DFT results

[r²SCAN+rVV10] Bi5Ti3K in P6/mmm: distance to the convex hull = 0.0 meV per atom, cohesive energy E_c = 3.50 eV per atom, N(E_F) = 0.50 per eV per atom, bare Sommerfeld coefficient = 10.53 mJ/(mol K²), ρ_calc = 7.79 g/cm^3, spin-orbit-corrected formation energy per atom = -0.320 eV per atom
[PET-OMat, harmonic, at constant volume, on a structure that the potential relaxed and DFT didn't] Ti5Ge in P21/m: harmonic vibrational heat capacity at T = 298 K using a machine-learning force field (MLFF) = 140.4 J/(mol K)